Computed values

crystal	space group	theory	ρλ figure of merit along the worst transport axis [×10⁻¹⁶ Ω m²]
Co2NiIrAl4	R-3m	r2SCAN meta-GGA	23.7